Simulation summary

According to r2SCAN meta-GGA, ZrIn (P4/mmm) has a unit cell volume (2 atoms) of 43.88 Å³ and a volume per atom of 21.94 Å³.
According to r2SCAN meta-GGA, Sc8MgNi2 (C2/m) has a unit cell volume (22 atoms) of 482.5 Å³.